DFT results

Within PBEsol+DMFT, Hf5Mn4Ga (P4/mmm) is found to have an electronic heat capacity coefficient γ of 58.12 mJ/(mol K²).

Cr4AuGaC2 (P-6m2, #187) was studied in PBEsol+DMFT, where its electronic heat capacity coefficient γ equals 28.384 mJ/(mol K²).